Task: estimate the r2SCAN meta-GGA result for DyGaO3 [Pnma] (at 300 K).
Answer: lattice thermal conductivity along the a axis within a single 100 nm grain 4.3 W/m-K, lattice contribution to the thermal conductivity along b within one grain of size 100 nm 4.8 W/m-K and κ_L along c in a single 100 nm grain 4.4 W/m-K